{"formula": "hexagonal CuGeTa", "sg": "P63/mmc, #194", "xc": "PET-OMat-S (machine-learned potential)", "E_f [eV/atom]": 0.00}
{"formula": "Ca2Ni3GaSi4", "sg": "P-4m2", "xc": "r2SCAN", "width of the hyperbolic region [eV]": 0.00, "absorptive part ε2 of the interband dielectric function averaged from 800 to 2500 nm": 29}
{"formula": "cubic Ag6Br8Hg", "sg": "Fm-3m, #225", "xc": "r2SCAN", "magnetic moment per atom [Bohr magnetons per atom]": 0.00}
{"formula": "Rb3PuBr6", "sg": "P21/c", "xc": "r2SCAN+rVV10", "E_hull [meV atom⁻¹]": 32, "E_coh [eV/atom]": 3.50, "mass density [g/cm³]": 4.21, "DFT+SOC formation energy [eV/atom]": -1.973}
{"formula": "monoclinic Al2BCdCuN8Si3", "sg": "Pc, #7", "xc": "HSE06", "E_f [eV/atom]": -0.90}
{"formula": "tetragonal AtCu", "sg": "I4/m, #87", "xc": "r2SCAN+rVV10", "E_f [eV/atom]": -0.01}
{"formula": "monoclinic MgNpO6Sr2", "sg": "P21/c, #14", "xc": "r2SCAN", "E_hull [meV atom⁻¹]": 0.0, "E_coh [eV/atom]": 5.90, "mass density [g/cm³]": 6.50, "DFT+SOC formation energy [eV/atom]": -3.256}
{"formula": "rhombohedral Hf4N3", "sg": "R-3m, #166", "case": "(10-17)-oriented surface", "xc": "r2SCAN", "surface formation energy [J m-2]": 1.78}
{"formula": "ZrN(100) [Fm-3m] contact on C(100) [Fd-3m], fit 4", "xc": "r2SCAN+rVV10 with HSE06 band edges", "remark": "this method failed a lab check: a barrier's change between two metals on one substrate", "n-type SBH [eV]": 4.16, "p-type SBH [eV]": 1.14}
{"formula": "orthorhombic AuBaErSe3", "sg": "Cmcm, #63", "xc": "HSE06", "remark": "4f levels left out", "theoretical lowest direct bandgap [eV]": 2.17}
{"formula": "B2 MnRh", "xc": "PBEsol", "elastic-constant Debye temperature TD [K]": 431.3}
{"formula": "La2Pd4CuSb3", "sg": "P-4m2", "xc": "r2SCAN", "plasma energy [eV]": 3.48, "√⟨v_F²⟩ [×10⁵ m/s]": 5.45, "electrical resistivity times electron MFP [×10⁻¹⁶ Ω m²]": 23.1, "minimum plasma frequency [eV]": 2.05, "largest principal plasma frequency [eV]": 4.00, "ρ0λ along the best axis [×10⁻¹⁶ Ω m²]": 17.6}